Simulation summary

| Crystal | Space group | Functional | Direct absorption coefficient at 589 nm [per μm] | Theoretical maximum power conversion efficiency of a 0.5 μm thick solar cell from direct absorption [%] |
|---|---|---|---|---|
| AgLiTe | F-43m | r2SCAN shifted to the HSE06 gap | 7.7 | 31.0 |